Simulation summary

Q: What does r²SCAN give for BaIn3Ge in #107?
A: The distance to the convex hull is 47 meV per atom, the cohesive energy per atom is 3.06 eV per atom, the N(E_F) is 0.23 per eV per atom, the unrenormalized Sommerfeld coefficient γ_0 is 2.75 mJ/(mol K²) and the density ρ is 6.41 g cm⁻³.

Task: estimate the r²SCAN result for Mo13Cr3 in Amm2.
Answer: distance to the convex hull 88 meV per atom, cohesive energy per atom 5.14 eV per atom, N(E_F) 0.41 per eV per atom, unrenormalized Sommerfeld coefficient γ_0 15.4 mJ/(mol K²) and density ρ 9.64 g cm⁻³